Computed values

| compound | symmetry | case | functional | remark | result |
|---|---|---|---|---|---|
| La10Bi8O27 | P1, no. 1 | - | r2SCAN shifted to the HSE06 gap | - | n(589 nm) at 37° from c 2.16; index of refraction at 589 nm along a principal axis tilted 54° from b 2.22; refractive index na at 589 nm 2.23 |
| ThN(111)/Sr2NBr(10-14) | - | - | r2SCAN+rVV10 | - | shortest interatomic distance across the interface 2.23 angstrom; interface dipole Δ -0.584 eV |
| ReO3Cl | P2_1/c, no. 14 | - | r2SCAN+rVV10 | - | conduction-band density-of-states effective mass 8.1 mₑ; Nc at 300 K 5.8e+20 cm⁻³; energy offset of the second conduction band from the first 0.00 eV; hole effective mass 5.4 mₑ; hole DOS effective mass 5.2 mₑ; hole effective density of states (Nv) at 300 K 3e+20 cm⁻³ |
| α-Al2O3 | R-3c | Y on Al's site next to interstitial O | PBE0 | Y_Al–O_i(-2) is lower with its parts further apart | binding energy of the complex for (Y_Al-O_i)²⁻ from Y_Al⁰ + O_i²⁻ (positive means attraction) 0.87 eV |